[DFT (r2SCAN)] Y2Pt4Zn5 [Fmmm]: plasma energy = 3.15 eV, square root of the mean-square Fermi velocity = 4.42 ×10⁵ m/s, electrical resistivity times electron MFP = 25.1 ×10⁻¹⁶ Ω m², ωp,min = 2.21 eV, max. plasma freq. = 4.22 eV, ρλ product along the best axis = 16.0 ×10⁻¹⁶ Ω m²